Ba2HfO4 (Pbam) by r2SCAN+rVV10 → cell volume V 232.7 Å³, number of formula units Z 2
CaMg30NiO32 (P4/mmm) by r2SCAN+U → cell volume V 604.2 Å³, number of atoms in the cell 64
Cd2HgTe3 (P3m1) by LDA → cell volume V (Z = 1) 196.8 Å³, volume per atom 32.81 Å³
VSiC2 (P6_3mc) by PBE → cell volume V (Z = 2) 88.78 Å³
MoCo3 (Pm-3m) by PET-OMat-S (machine-learned potential) → cell volume V (4 atoms) 45.93 Å³
IrPtCu9Al (Imm2) by MACE-MPA-0 (machine-learned potential) → cell volume V 304.3 Å³, number of atoms in the cell 24, volume per atom 12.68 Å³
BaZrWN4 (C2/m) by r2SCAN → cell volume V 474.0 Å³, number of atoms in the cell 28
Sr2LuAsO6 (C2/m) by r2SCAN → cell volume V (Z = 2) 252.2 Å³, volume per atom 12.61 Å³
CsCa(CO3)F (P-62m) by r2SCAN → cell volume V 339.4 Å³, number of atoms in the cell 21, volume per atom 16.16 Å³
Ga4PAs3 (Pm) by PBEsol → cell volume V 175.8 Å³, number of atoms in the cell 8, volume per atom 21.98 Å³
MnTa2O6 (P4_2/mnm) by r2SCAN+U → cell volume V (18 atoms) 212.9 Å³
NaLi2TaO4 (C2/m) by LDA → cell volume V (Z = 2) 161.3 Å³
Pu3I3Cl5 (Amm2) by r2SCAN+rVV10 → cell volume V 814.7 Å³, number of formula units Z 2, volume per atom 37.03 Å³
SrAg8Ga4 (I4/mmm) by r2SCAN → cell volume V 474.2 Å³, number of atoms in the cell 26
Cu2ScInO4 (R-3m) by SevenNet-l3i5 (machine-learned potential) → cell volume V (hexagonal axes) 653.1 Å³, number of atoms in the cell 48
MgHg3SeTe3 (Pmm2) by MACE-MPA-0 (machine-learned potential) → cell volume V 277.7 Å³, number of formula units Z 1
RuMo (R-3m) by r2SCAN → cell volume V (hexagonal axes, Z = 3) 87.50 Å³
La2Rh (Pnma) by r2SCAN → cell volume V (Z = 4) 341.4 Å³
B5N4Sb (I-4m2) by GFN1-xTB (tight binding) → cell volume V 161.3 Å³, number of atoms in the cell 20
Co2Pd3CuZn6 (P-3m1) by PBEsol → cell volume V 153.2 Å³, number of atoms in the cell 12
Cs4TeCl2 (P4/mmm) by r2SCAN+rVV10 → cell volume V (Z = 1) 307.6 Å³
Y2CuO2I3 (Pm) by r2SCAN+rVV10 → cell volume V (Z = 2) 399.7 Å³
Cs2TlBiF6 (Fm-3m) by HSE06 → cell volume V 970.0 Å³, number of atoms in the cell 40
La2Ni3MnSi4 (P-4m2) by HSE06 → cell volume V 167.6 Å³, number of formula units Z 1
Ti2NiSi2 (P4/mbm) by HSE06 → cell volume V (10 atoms) 136.2 Å³, volume per atom 13.62 Å³
BeB2C2 (Pmmn) by r2SCAN+rVV10 → cell volume V (20 atoms) 155.0 Å³
Ti8C7 (P-1) by r2SCAN → cell volume V (15 atoms) 162.8 Å³
Ba3InO3N (Pmn21) by r2SCAN+rVV10 → cell volume V (Z = 2) 317.4 Å³
Rb2ZnSnTe4 (C2/c) by r2SCAN+rVV10 → cell volume V 2460 Å³, number of atoms in the cell 64
Au2HgSiS3Se (Cm) by PBEsol → cell volume V (16 atoms) 354.9 Å³
Ca2TeF2 (P-3m1) by HSE06 → cell volume V (Z = 1) 105.4 Å³, volume per atom 21.08 Å³
KHF2 (R-3m) by PBEsol → cell volume V (hexagonal axes, 12 atoms) 204.3 Å³